DFT results

With Meep, on r2SCAN+rVV10 with the gap of HSE06, we obtain for Ag2HgGeTe2Se2 in C2 a 248 nm extinction ratio as a wire-grid polarizer of 33.1 dB and a wire-grid polarizer transmittance at 248 nm of 44 %.
Calculations on Li4Ag2Te3 in P-3m1 with Meep, on r2SCAN+D4 with the gap of HSE06 yield a 248 nm extinction ratio as a wire-grid polarizer of 42.3 dB and a wire-grid polarizer transmittance at 248 nm of 36 %.
With Meep, on r2SCAN, we obtain for Ta3O in R-3c a 248 nm extinction ratio as a wire-grid polarizer of 30.7 dB and a wire-grid polarizer transmittance at 248 nm of 48 %.
With Meep, on r2SCAN+U with the gap of HSE06, we obtain for Cu3Co2AlO6 in P6_3/mcm a 248 nm extinction ratio as a wire-grid polarizer of 46.6 dB and a wire-grid polarizer transmittance at 248 nm of 41 %.
Calculations on TiVO4 in Cmmm with Meep, on r2SCAN+U with the gap of HSE06 yield a 248 nm extinction ratio as a wire-grid polarizer of 45.1 dB and a wire-grid polarizer transmittance at 248 nm of 41 %.
Calculations on Pd2Au in Immm with Meep, on r2SCAN yield a 248 nm extinction ratio as a wire-grid polarizer of 17.5 dB and a wire-grid polarizer transmittance at 248 nm of 41 %.
Calculations on ScZrCoSi2 in C2/m with Meep, on r2SCAN yield a 248 nm extinction ratio as a wire-grid polarizer of 33.0 dB and a wire-grid polarizer transmittance at 248 nm of 44 %.
With Meep, on r2SCAN, we obtain for Co3Al2B2 in Cmmm a 248 nm extinction ratio as a wire-grid polarizer of 45.9 dB and a wire-grid polarizer transmittance at 248 nm of 41 %.
Calculations on ThCr2Si2 in I4/mmm with Meep, on r2SCAN yield a 248 nm extinction ratio as a wire-grid polarizer of 30.2 dB and a wire-grid polarizer transmittance at 248 nm of 46 %.